Within r²SCAN+rVV10, monoclinic Ag2IrBr4F2 in C2/m, #12 is found to have an energy above hull of 88 meV/atom, a cohesive energy of 3.08 eV/atom, a states at Fermi level of 0.23 per eV per atom, an unenhanced Sommerfeld coefficient of 4.95 mJ/(mol K²), a density of 6.46 g/cm³ and a formation energy with spin-orbit coupling of -0.685 eV/atom.
orthorhombic Ba3Ga2GeSi in Imm2, #44 was studied in DFT-r2SCAN, where its energy above hull equals 0.0 meV/atom, its cohesive energy equals 3.52 eV/atom, its states at Fermi level equals 0.34 per eV per atom, its unenhanced Sommerfeld coefficient equals 5.60 mJ/(mol K²) and its density equals 5.00 g/cm³.
tetragonal Cs2RbMn2F7 in I4/mmm, #139 was studied in r²SCAN+U, where its vibrational entropy (50 K) equals 48 J/(mol K), its vibrational entropy (100 K) equals 142 J/(mol K), its vibrational entropy (200 K) equals 295 J/(mol K), its vibrational entropy (298 K) equals 402 J/(mol K), its vibrational entropy (600 K) equals 602 J/(mol K) and its vibrational entropy (1000 K) equals 754 J/(mol K).
Nb2Si3C5 in I-4m2 was studied in PBEsol+DMFT, where its electronic heat capacity coefficient γ equals 6.34 mJ/(mol K²).
orthorhombic Er2YbSe4 in Pnma, #62 was studied in r²SCAN+rVV10 (remark: 4f levels left out), where its energy above hull equals 0.0 meV/atom, its states at Fermi level equals 0.36 per eV per atom, its unenhanced Sommerfeld coefficient equals 5.88 mJ/(mol K²), its density equals 7.69 g/cm³ and its formation energy with spin-orbit coupling equals -2.208 eV/atom.
Within DFT-r2SCAN, monoclinic Ba5Ru2O9(O2) in C2/c, #15 is found to have a vibrational entropy (50 K) of 58 J/(mol K), a vibrational entropy (100 K) of 166 J/(mol K), a vibrational entropy (200 K) of 349 J/(mol K), a vibrational entropy (298 K) of 488 J/(mol K), a vibrational entropy (600 K) of 769 J/(mol K) and a vibrational entropy (1000 K) of 990 J/(mol K).
rhombohedral Ca2LaCu9 in R-3m, #166 was studied in DFT-r2SCAN, where its energy above hull equals 17 meV/atom, its cohesive energy equals 3.71 eV/atom, its states at Fermi level equals 0.51 per eV per atom, its unenhanced Sommerfeld coefficient equals 14.5 mJ/(mol K²) and its density equals 6.74 g/cm³.
Within PBEsol+DMFT, trigonal BaNbAs2O8 in P-3m1, #164 is found to have an electronic heat capacity coefficient γ of 36.72 mJ/(mol K²).
Zr4TiIn3 in I4/mmm was studied in DFT-r2SCAN, where its energy above hull equals 17 meV/atom, its cohesive energy equals 4.67 eV/atom, its states at Fermi level equals 0.81 per eV per atom, its unenhanced Sommerfeld coefficient equals 15.28 mJ/(mol K²) and its density equals 7.27 g/cm³.
Within r²SCAN+rVV10, amorphous Hf93Ge7 oxide (remark: a learned potential made the glass) is found to have a vibrational entropy at 300 K of 2.44 k_B per atom and a zero-point energy of 68.2 meV/atom.
Within PET-OMAD-S (machine-learned potential), cubic ordered In0.75Ga0.25N in P-43m, #215 is found to have a mean linear thermal expansion coefficient at 300 K of 4.016 10⁻⁶/K, a mean Grüneisen parameter at 300 K of 0.764, a heat capacity at constant pressure at 300 K of 38.66 J/(mol K) and an entropy at 298.15 K of 43.22 J/(mol K).
Sc4Co2Sn5 in C2/m was studied in PBEsol+DMFT, where its electronic heat capacity coefficient γ equals 19.39 mJ/(mol K²).